Calculated properties

skippenite (Bi2Se2Te) (No. 166), (01-111) surface plane, Se termination above Bi and Te by r2SCAN+rVV10 -> computed gap at face 0.87 eV
rocksalt AgCl, (100) surface plane, AgCl termination above AgCl by DFT-r2SCAN -> computed gap at face 1.48 eV
Ba2Si3O8 (P21), (100) surface, ending in O over Ba by DFT-r2SCAN -> computed gap at face 4.37 eV
BaBi2Mn2 (No. 139), (103) surface plane, Mn termination above Bi by r2SCAN+rVV10 -> computed gap at face 0.42 eV
HoVO4 (I41/amd), (100) surface, ending in O over HoVO2 by DFT-r2SCAN (remark: 4f levels left out) -> computed gap at face 2.93 eV